Formula, Space group, Functional, Result
AsSe2, "C2, monoclinic", vdW-DF3-opt2, unit-cell volume 596.4 Å³; number of formula units Z 8
Cd3Zn4S4Se3, R3m, SevenNet-l3i5+D3(BJ) (machine-learned potential), "unit cell volume (hexagonal axes, Z = 3) 975.6 Å³"
AuPt2Ni2Sc, "Imm2, orthorhombic", SCAN+rVV10, cell volume 173.6 Å³; number of atoms in the cell 12
In2PdNi, "P4/mmm, tetragonal", GGA-PBEsol, conventional cell volume 64.55 Å³; number of atoms in the cell 4
Ga3Ti2Sc4N3, "C2/c, monoclinic", r²SCAN, unit cell volume 704.2 Å³; number of formula units Z 4; volume per atom 14.67 Å³
CuYBaTe2Se, "Cmc21, orthorhombic", PET-OMat-S (machine-learned potential), cell volume V 727.7 Å³; number of formula units Z 4
Sr2GeSe4, "P21/m, monoclinic", r2SCAN+rVV10, unit cell volume (Z = 2) 393.5 Å³; volume per atom 28.11 Å³
CuGaTiTe3, P21/m, r2SCAN+rVV10, conventional cell volume 295.2 Å³; number of formula units Z 2
YTaO4, I-4m2, GGA-PBE, unit cell volume (12 atoms) 179.9 Å³
GaAl5P6, Cm, GFN1-xTB (tight binding), volume of the unit cell (24 atoms) 518.5 Å³; volume per atom 21.61 Å³
AlCuNi, "Cmcm, orthorhombic", r²SCAN, unit-cell volume (12 atoms) 140.2 Å³
ZnPb2SeTe2, "P3m1, trigonal", r²SCAN, cell volume 187.7 Å³; number of formula units Z 1
Cs2AgSbCl6 double perovskite, Fm-3m, vdW-DF, conventional cell volume (Z = 4) 1306 Å³
Y2Ni2Ir2P3, I-4m2, r²SCAN, cell volume V 283.7 Å³; number of formula units Z 2
GaHf4C2S, "P-6m2, hexagonal", r²SCAN, cell volume V 124.4 Å³; number of atoms in the cell 8
ZnCdSSe, "P3m1, trigonal", r²SCAN, conventional cell volume 95.99 Å³; number of formula units Z 1